Computed values

Nb2CCl2 (space group P-3m1) by r²SCAN+rVV10 → volume of the conventional unit cell 85.10 Å³, number of atoms in the cell 5
manganese platinum nitride Mn3PtN (space group R-3m, no. 166) by DFT-PBEsol → conventional cell volume (hexagonal axes) 165.0 Å³, number of formula units Z 3
barium calcium fluoride BaCaF2 (space group R-3m, no. 166) by DFT (r2SCAN) → cell volume (hexagonal axes, 12 atoms) 315.8 Å³
Co3PtNi3 intermetallic (space group R3m, no. 160) by PET-OMat-S (machine-learned potential) → conventional cell volume (hexagonal axes, Z = 3) 247.0 Å³, volume per atom 11.76 Å³
BiBa4Te2I (space group I4/mmm, no. 139) by PET-OMAD-S (machine-learned potential) → conventional cell volume (Z = 2) 690.1 Å³, volume per atom 43.13 Å³
Zr2Al intermetallic (space group I4/mcm, no. 140) by DFT-PBEsol → cell volume V 244.9 Å³, number of formula units Z 4
thorium manganese iron phosphide ThMnFe3P12 (space group R-3, no. 148) by DFT (r2SCAN) → volume of the unit cell (hexagonal axes, 51 atoms) 717.6 Å³
tetragonal perovskite TiPbO3 by DFT-PBE → unit-cell volume (Z = 1) 70.27 Å³
lead tin ruthenium oxide Pb2SnRuO6 (space group P4/mmm, no. 123) by DFT (LDA) → unit cell volume 123.3 Å³, number of atoms in the cell 10
CaRuGa2 intermetallic (space group P4/mmm, no. 123) by DFT (r2SCAN) → unit cell volume (Z = 1) 70.88 Å³, volume per atom 17.72 Å³
Sc2AgGa intermetallic (space group P4/mmm, no. 123) by rev-vdW-DF2 → conventional cell volume 76.95 Å³, number of formula units Z 1
MgAgPdZn intermetallic (space group Pmmm, no. 47) by PET-OMat-S (machine-learned potential) → unit cell volume 64.49 Å³, number of atoms in the cell 4
CdCs2Ge3Se8 (space group P212121, no. 19) by HSEsol → cell volume V (56 atoms) 1777 Å³
wurtzite AlSb by PET-OMAD-S (machine-learned potential) → volume of the conventional unit cell (Z = 2) 116.5 Å³, volume per atom 29.12 Å³
Pd2AgBi intermetallic (space group Fm-3m, no. 225) by DFT-PBE → conventional cell volume (Z = 4) 298.1 Å³
B37N35 (space group P3m1, no. 156) by DFT (r2SCAN) → cell volume (72 atoms) 677.5 Å³
SiTe (space group Cmc21, no. 36) by DFT (r2SCAN) → unit-cell volume 240.2 Å³, number of formula units Z 4
VNi2Al intermetallic (space group Fm-3m, no. 225) by DFT-PBEsol → unit cell volume (Z = 4) 188.3 Å³
sodium iron oxide NaFe5O8 (space group Cm, no. 8) by r²SCAN+U → unit cell volume (28 atoms) 310.0 Å³
Ca4LaSb4 (space group P6322) by DFT-PBE → unit cell volume (18 atoms) 561.6 Å³
strontium protactinium oxide SrPa2O6 (space group P3112, no. 151) by DFT (r2SCAN) → cell volume V 367.2 Å³, number of formula units Z 3, volume per atom 13.60 Å³
barium magnesium hydride Ba2MgH6 (space group P-3m1, no. 164) by PET-OMAD-S+D3(BJ) (machine-learned potential) → cell volume 116.7 Å³, number of atoms in the cell 9
Au4AsP5 (space group Cm, no. 8) by DFT (r2SCAN) → cell volume V 392.4 Å³, number of formula units Z 2
cesium actinium tin oxide CsAcSnO4 (space group I4mm, no. 107) by r²SCANh → unit cell volume 231.3 Å³, number of atoms in the cell 14
Al2Cs2P2S (space group C2/m, no. 12) by hybrid DFT (HSE06) → volume of the unit cell (14 atoms) 392.9 Å³
In33As28S7 (space group R3, no. 146) by r²SCAN+rVV10 → unit cell volume (hexagonal axes, 204 atoms) 5743 Å³
pyrochlore In2Mn2O7 by r²SCAN+U → volume of the unit cell (Z = 8) 922.2 Å³
Co (space group Fm-3m, no. 225) by DFT (r2SCAN) → volume of the conventional unit cell (4 atoms) 43.30 Å³
tantalum iron boride TaFe2B (space group Cmcm, no. 63) by MACE-MPA-0 (machine-learned potential) → unit cell volume (16 atoms) 178.0 Å³, volume per atom 11.12 Å³
Hf3Sc3Ru4Ir2 intermetallic (space group P4/mmm, no. 123) by SevenNet-l3i5 (machine-learned potential) → unit-cell volume (Z = 1) 202.3 Å³, volume per atom 16.86 Å³
Hg2Cd2SeTe3 (space group R3m, no. 160) by hybrid DFT (HSE06) → unit cell volume (hexagonal axes) 811.1 Å³, number of atoms in the cell 24
Al2In2SbAs3 (space group P-4m2, no. 115) by BEEF-vdW → cell volume 226.1 Å³, number of formula units Z 1